Simulation summary

HfTi3Ni4Si4 in P-43m by MACE-MPA-0 (machine-learned potential) -> unit cell volume 177.9 Å³, number of atoms in the cell 12, volume per atom 14.83 Å³
AuGe₄ in Ccce, no. 68 by r²SCAN -> unit cell volume 380.8 Å³, number of formula units Z 4
Cu₆P₃As in R-3m, no. 166 by GGA-PBEsol -> unit cell volume (hexagonal axes) 462.1 Å³, number of formula units Z 3
c-boron phosphide by PET-OMATPES (a learned potential that was trained on r2SCAN), at its own relaxed structure and not DFT's -> unit cell volume (8 atoms) 92.96 Å³
Ca₂NbO₄ in I4/mmm, no. 139 by BEEF-vdW -> unit cell volume (14 atoms) 194.9 Å³, volume per atom 13.92 Å³
CuAgCdSnSTe3 in P1 by HSE -> unit cell volume (Z = 1) 237.2 Å³
Co₄Be₂AlB in I4/mmm, no. 139 by r²SCAN -> unit cell volume 142.2 Å³, number of atoms in the cell 16
Eu₂Zr₂Si₃Sb₅ in P-4m2, no. 115 by PBE+U -> unit cell volume 295.1 Å³, number of atoms in the cell 12
ordered Ag₂ZnBr₃.₅Cl₀.₅ in P-43m, no. 215 by r²SCAN -> unit cell volume (56 atoms) 1464 Å³
Cs2HBr in Pmma by r2SCAN+rVV10 -> unit cell volume 270.6 Å³, number of atoms in the cell 8, volume per atom 33.82 Å³
CdSn₃Se₄ in P4/mmm, no. 123 by DFT-LDA -> unit cell volume 197.9 Å³, number of formula units Z 1
RuAu₃ in Pm-3m, no. 221 by r2SCAN+rVV10 -> unit cell volume 65.15 Å³, number of formula units Z 1
SrO₃ in Aea2, no. 41 by r²SCAN -> unit cell volume 228.0 Å³, number of atoms in the cell 16
AlInGa₄Te₃S₃ in Cm, no. 8 by DFT-LDA -> unit cell volume 594.4 Å³, number of formula units Z 2
Cu₂PdZn₄ in I4/mmm, no. 139 by DFT-LDA -> unit cell volume 189.8 Å³, number of formula units Z 2
NiAl4 in I4/m by GGA-PBEsol -> unit cell volume 143.1 Å³, number of formula units Z 2
La₂IrO₅ in I4/m, no. 87 by r²SCAN -> unit cell volume (32 atoms) 473.0 Å³
w-boron arsenide by GGA-PBEsol -> unit cell volume (4 atoms) 54.45 Å³
TaAl₂ in P4/mmm, no. 123 by r²SCAN -> unit cell volume 63.41 Å³, number of formula units Z 1
Cu₂HfP₂ in P-3m1, no. 164 by GGA-PBEsol -> unit cell volume (5 atoms) 74.21 Å³
NbV₂S in Cmcm, no. 63 by r²SCAN -> unit cell volume 218.7 Å³, number of formula units Z 4, volume per atom 13.67 Å³
Bi₃AsTe₆ in P2₁/m, no. 11 by HSE06+D3 -> unit cell volume 638.8 Å³, number of formula units Z 2
Pd₂AuGa in P4₂/mmc, no. 131 by r²SCAN -> unit cell volume 247.5 Å³, number of formula units Z 4
zirconium disulfide in Cmc2₁, no. 36 by PET-OMAD-S+D3(BJ) (machine-learned potential) -> unit cell volume 248.8 Å³, number of formula units Z 4